* orthorhombic FeLaO<sub>3</sub> (Pnma, no. 62), double counting: following, kelvin: 600: PBEsol+DMFT at 600 K spectral weight on magnetic ions normalised to the total at the poorer edge of the DMFT energy gap, assigned 0 if there is no gap or a broad band sets it 46 %
* NiCr2O4 (I41/amd), double counting: following, kelvin: 600: PBEsol+DMFT at 600 K spectral weight on magnetic ions normalised to the total at the poorer edge of the DMFT energy gap, assigned 0 if there is no gap or a broad band sets it 54 %
* layered perovskite MoO<sub>4</sub>Sr<sub>2</sub> (I4/mmm, no. 139): PBEsol+DMFT at 600 K spectral weight on magnetic ions normalised to the total at the poorer edge of the DMFT energy gap, assigned 0 if there is no gap or a broad band sets it 0.0 %
* BeMnF4 (I41/amd), double counting: following, kelvin: 600: PBEsol+DMFT at 600 K spectral weight on magnetic ions normalised to the total at the poorer edge of the DMFT energy gap, assigned 0 if there is no gap or a broad band sets it 0.0 %, mean persistent Mn moment (DMFT) 4.9 μB
* Co<sub>2</sub>Cs<sub>2</sub>O<sub>5</sub> (R-3m, no. 166), j: 1.25, double counting: fixed, kelvin: 600: PBEsol+DMFT at 600 K with J = 1.25 eV and a fixed double counting spectral weight on magnetic ions normalised to the total at the poorer edge of the DMFT energy gap, assigned 0 if there is no gap or a broad band sets it 0.0 %
* Fe6Rh2N (I4/mmm), double counting: fixed, kelvin: 600: PBEsol+DMFT at 600 K with a fixed double counting spectral weight on magnetic ions normalised to the total at the poorer edge of the DMFT energy gap, assigned 0 if there is no gap or a broad band sets it 0.0 %, mean persistent Fe moment (DMFT) 2.3 μB
* OV<sub>8</sub> (P4<sub>2</sub>/mnm, no. 136): PBEsol+DMFT at 600 K with a fixed double counting spectral weight on magnetic ions normalised to the total at the poorer edge of the DMFT energy gap, assigned 0 if there is no gap or a broad band sets it 0.0 %
* FeO (I4/mmm), double counting: following, kelvin: 600: PBEsol+DMFT at 600 K spectral weight on magnetic ions normalised to the total at the poorer edge of the DMFT energy gap, assigned 0 if there is no gap or a broad band sets it 0.0 %
* FeI<sub>6</sub>Nb (P-31m, no. 162), double counting: fixed, kelvin: 600: PBEsol+DMFT at 600 K with a fixed double counting spectral weight on magnetic ions normalised to the total at the poorer edge of the DMFT energy gap, assigned 0 if there is no gap or a broad band sets it 0.0 %
* Ca<sub>2</sub>O<sub>4</sub>V (Cmce, no. 64), double counting: following, kelvin: 600: PBEsol+DMFT at 600 K spectral weight on magnetic ions normalised to the total at the poorer edge of the DMFT energy gap, assigned 0 if there is no gap or a broad band sets it 0.0 %
* La<sub>2</sub>Mn<sub>6</sub>O<sub>9</sub> (R-3, no. 148), double counting: following, kelvin: 600: PBEsol+DMFT at 600 K spectral weight on magnetic ions normalised to the total at the poorer edge of the DMFT energy gap, assigned 0 if there is no gap or a broad band sets it 1 %, mean persistent Mn moment (DMFT) 4.8 μB
* Ni<sub>8</sub>Ti (I4/mmm, no. 139), double counting: fixed, kelvin: 600: PBEsol+DMFT at 600 K with a fixed double counting spectral weight on magnetic ions normalised to the total at the poorer edge of the DMFT energy gap, assigned 0 if there is no gap or a broad band sets it 0.0 %
* AsTiZr (I4/mmm, no. 139): PBEsol+DMFT at 600 K with a fixed double counting spectral weight on magnetic ions normalised to the total at the poorer edge of the DMFT energy gap, assigned 0 if there is no gap or a broad band sets it 0.0 %
* AsFeSe (Pmn2<sub>1</sub>, no. 31), u: 6.4, double counting: fixed, kelvin: 600: PBEsol+DMFT at 600 K with U = 6.4 eV and a fixed double counting spectral weight on magnetic ions normalised to the total at the poorer edge of the DMFT energy gap, assigned 0 if there is no gap or a broad band sets it 0.0 %
* ordered Ba<sub>0.25</sub>Sr<sub>0.75</sub>MnO<sub>3</sub> (P-6m2, no. 187): PBEsol+DMFT at 600 K spectral weight on magnetic ions normalised to the total at the poorer edge of the DMFT energy gap, assigned 0 if there is no gap or a broad band sets it 61 %, mean persistent Mn moment (DMFT) 2.9 μB
* CoFeGeLi (F-43m, no. 216), double counting: fixed, kelvin: 600: PBEsol+DMFT at 600 K with a fixed double counting spectral weight on magnetic ions normalised to the total at the poorer edge of the DMFT energy gap, assigned 0 if there is no gap or a broad band sets it 0.0 %
* MnBe2 (Fd-3m), double counting: fixed, kelvin: 600: PBEsol+DMFT at 600 K with a fixed double counting spectral weight on magnetic ions normalised to the total at the poorer edge of the DMFT energy gap, assigned 0 if there is no gap or a broad band sets it 0.0 %
* Co<sub>17</sub>Lu<sub>2</sub> (R-3m, no. 166), double counting: fixed, kelvin: 600: PBEsol+DMFT at 600 K with a fixed double counting spectral weight on magnetic ions normalised to the total at the poorer edge of the DMFT energy gap, assigned 0 if there is no gap or a broad band sets it 0.0 %
* Sr2FeTaO6 (I4/m), double counting: following, kelvin: 600: PBEsol+DMFT at 600 K spectral weight on magnetic ions normalised to the total at the poorer edge of the DMFT energy gap, assigned 0 if there is no gap or a broad band sets it 6 %
* Co<sub>4</sub>P<sub>2</sub>Y (P4<sub>2</sub>/mnm, no. 136), double counting: fixed, kelvin: 600: PBEsol+DMFT at 600 K with a fixed double counting spectral weight on magnetic ions normalised to the total at the poorer edge of the DMFT energy gap, assigned 0 if there is no gap or a broad band sets it 0.0 %
* perovskite MnO<sub>3</sub>Ti: PBEsol+DMFT at 600 K spectral weight on magnetic ions normalised to the total at the poorer edge of the DMFT energy gap, assigned 0 if there is no gap or a broad band sets it 1 %, mean persistent Mn moment (DMFT) 4.8 μB
* CrF<sub>5</sub>Sc (P-1, no. 2), double counting: following, kelvin: 600: PBEsol+DMFT at 600 K spectral weight on magnetic ions normalised to the total at the poorer edge of the DMFT energy gap, assigned 0 if there is no gap or a broad band sets it 1 %
* Cr<sub>2</sub>H<sub>5</sub>P<sub>4</sub>Rb<sub>9</sub> (C2/m, no. 12), double counting: following, kelvin: 600: PBEsol+DMFT at 600 K spectral weight on magnetic ions normalised to the total at the poorer edge of the DMFT energy gap, assigned 0 if there is no gap or a broad band sets it 0.0 %
* orthorhombic Fe3B (Pnma), double counting: fixed, kelvin: 600: PBEsol+DMFT at 600 K with a fixed double counting spectral weight on magnetic ions normalised to the total at the poorer edge of the DMFT energy gap, assigned 0 if there is no gap or a broad band sets it 0.0 %
* As<sub>6</sub>Ba<sub>3</sub>Mn<sub>2</sub>Ni<sub>4</sub> (I4/mmm, no. 139), double counting: fixed, kelvin: 600: PBEsol+DMFT at 600 K with a fixed double counting spectral weight on magnetic ions normalised to the total at the poorer edge of the DMFT energy gap, assigned 0 if there is no gap or a broad band sets it 0.0 %
* WMnBe (Cmcm), double counting: fixed, kelvin: 600: PBEsol+DMFT at 600 K with a fixed double counting spectral weight on magnetic ions normalised to the total at the poorer edge of the DMFT energy gap, assigned 0 if there is no gap or a broad band sets it 0.0 %, mean persistent Mn moment (DMFT) 0.5 μB
* Na2FeN2 (Ibam), double counting: following, kelvin: 600: PBEsol+DMFT at 600 K spectral weight on magnetic ions normalised to the total at the poorer edge of the DMFT energy gap, assigned 0 if there is no gap or a broad band sets it 0.0 %, mean persistent Fe moment (DMFT) 1.2 μB
* BaMn2N2 (I4/mmm), double counting: following, kelvin: 600: PBEsol+DMFT at 600 K spectral weight on magnetic ions normalised to the total at the poorer edge of the DMFT energy gap, assigned 0 if there is no gap or a broad band sets it 61 %
* Ga<sub>4</sub>Mn (Im-3m, no. 229), double counting: fixed, kelvin: 600: PBEsol+DMFT at 600 K with a fixed double counting spectral weight on magnetic ions normalised to the total at the poorer edge of the DMFT energy gap, assigned 0 if there is no gap or a broad band sets it 0.0 %, mean persistent Mn moment (DMFT) 0.7 μB
* F<sub>5</sub>Li<sub>2</sub>Ni (C2/m, no. 12), double counting: following, kelvin: 600: PBEsol+DMFT at 600 K with no U on the anions spectral weight on magnetic ions normalised to the total at the poorer edge of the DMFT energy gap, assigned 0 if there is no gap or a broad band sets it 0.0 %
* Ca<sub>2</sub>CrO<sub>6</sub>Sb (P-31c, no. 163), double counting: following, kelvin: 600: PBEsol+DMFT at 600 K spectral weight on magnetic ions normalised to the total at the poorer edge of the DMFT energy gap, assigned 0 if there is no gap or a broad band sets it 60 %, mean persistent Cr moment (DMFT) 2.9 μB
* NiAs-type MnSb, double counting: fixed, kelvin: 600: PBEsol+DMFT at 600 K with a fixed double counting spectral weight on magnetic ions normalised to the total at the poorer edge of the DMFT energy gap, assigned 0 if there is no gap or a broad band sets it 0.0 %